ordered W0.5Mo0.5S2 (space group Amm2), F(S) center, crystallographic site 4d, (x, y, z) = (0, 0.12, 0.33) | HSE06 | (+/0) donor level above the valence band 0.67 eV | (+/0) donor level below the conduction band 0.86 eV